According to r2SCAN, SrZrTeO6 (P312) (at 3 GPa) has an effective mass of electrons of 0.58 m_0. At the AM05 level, BeZn3S3Se (R3m) shows an effective mass of electrons of 0.19 m_0. At the r2SCAN+rVV10 level, NaSnP (sodium tin phosphide) (P3m1) shows an effective mass of electrons of 0.29 m_0. At the r2SCAN level, Ba5Y2Al2ZrO13 (P6_3/mmc) shows an effective mass of electrons of 1.00 m_0.